orthorhombic LaInO₃ (Pnma, No. 62) by revPBE+D3 -> unit cell volume 284.0 Å³, number of atoms in the cell 20
Ba₂RhO₅ (Pnma, No. 62) by r2SCAN -> unit cell volume (Z = 4) 477.8 Å³
K₃B₆O₁₀Br (R3m, No. 160) by SCAN -> unit cell volume (hexagonal axes) 778.8 Å³, number of formula units Z 3
In₂Al₃As₅ (Cm, No. 8) by r2SCAN+rVV10 -> volume of the unit cell 494.1 Å³, number of formula units Z 2
Nb2O5 (C2/m) by HSE06 -> unit cell volume (14 atoms) 247.1 Å³, volume per atom 17.65 Å³
V₄Ni₂C (Fd3̄m, No. 227) by r2SCAN -> cell volume (112 atoms) 1282 Å³
SrPdPt4 (P-6m2) by PBEsol -> cell volume 109.5 Å³, number of atoms in the cell 6
W₃Mo₃Rh₂ (P4̄m2, No. 115) by PET-OMat-S (machine-learned potential) -> unit cell volume 124.3 Å³, number of formula units Z 1
LiNbFe₂P₂ (Pmma, No. 51) by PBEsol -> volume of the conventional unit cell (12 atoms) 150.4 Å³
Ta₂NiSi₂ (C2/m, No. 12) by PBEsol -> unit cell volume 138.3 Å³, number of atoms in the cell 10, volume per atom 13.83 Å³
FeRh₄Si₂ (R3̄m, No. 166) by PBEsol -> unit-cell volume (hexagonal axes) 282.6 Å³, number of atoms in the cell 21
NbVW2 (P4/mmm) by optPBE-vdW -> unit-cell volume (4 atoms) 63.69 Å³
CsYZnSe₃ (Cmcm, No. 63) by HSE06+D3 -> conventional cell volume (24 atoms) 682.8 Å³
Li₄FeW₂SbO₁₂ (P1, No. 1) by r2SCAN+U -> cell volume (Z = 1) 201.6 Å³
Cs₂Ni₅Al₂O₆(AsO₄)₂ (P1̄, No. 2) by r2SCAN+U+rVV10 -> unit-cell volume (Z = 1) 327.0 Å³, volume per atom 13.08 Å³
cubic K₃Sb (Fm3̄m, No. 225) by PBEsol -> cell volume 592.4 Å³, number of formula units Z 4
Ti₂PtNiGe₂ (P4̄m2, No. 115) by BLYP -> unit cell volume 103.7 Å³, number of atoms in the cell 6, volume per atom 17.29 Å³
HfMoN₂ (P6̄m2, No. 187) by PBE -> unit cell volume (Z = 2) 88.37 Å³, volume per atom 11.05 Å³
Co₂AgCu (Pmma, No. 51) by EAM (force field) -> conventional cell volume (Z = 2) 104.9 Å³
AgCaCrF₆ (P3̄1c, No. 163) by r2SCAN+U -> unit cell volume 252.7 Å³, number of atoms in the cell 18
hcp Ru (P63/mmc) by PET-OMat-S (machine-learned potential) -> conventional cell volume (2 atoms) 27.54 Å³
zinc-blende AlP (F4̄3m, No. 216) by PET-OMat-S+D3(BJ) (machine-learned potential) -> cell volume V 162.1 Å³, number of atoms in the cell 8
PaSb₂ (P4/nmm, No. 129) by r2SCAN -> unit cell volume 165.7 Å³, number of formula units Z 2, volume per atom 27.62 Å³
Y₃GaN₄ (R3̄m, No. 166) by MACE-MPA-0 (machine-learned potential) -> unit cell volume (hexagonal axes) 323.1 Å³, number of formula units Z 3
Al₄P₂AsSb (P3m1, No. 156) by HSE06 -> unit cell volume 185.1 Å³, number of formula units Z 1
1T-HfSe₂ by PET-OMat-S+D3(BJ) (machine-learned potential) -> volume of the unit cell 72.80 Å³, number of atoms in the cell 3
K5Ga2O5(NO3) (P-62c) by r2SCAN -> cell volume V (Z = 2) 518.1 Å³
ordered Hf₀.₂Zr₀.₈O₂ (I4/m, No. 87) by PBEsol -> volume of the unit cell (30 atoms) 323.4 Å³
Sc₃Ti₂Ge₃ (Cmcm, No. 63) by r2SCAN -> unit-cell volume (32 atoms) 613.1 Å³, volume per atom 19.16 Å³
Cs₂MgBr₄ (I4/mmm, No. 139) by r2SCAN -> unit cell volume (Z = 2) 519.3 Å³
LiAl4O5(OH)3 (Pm) by r2SCAN -> unit cell volume (Z = 1) 121.9 Å³
NiGa₂Al (Cmcm, No. 63) by PBEsol -> unit cell volume 229.4 Å³, number of formula units Z 4